First-principles data

[r²SCAN] Li3Sc2HfS6 (No. 12): ΔHf = -1.91 eV/atom
[MS1] ScPdGa5 (No. 123): ΔHf = -0.55 eV/atom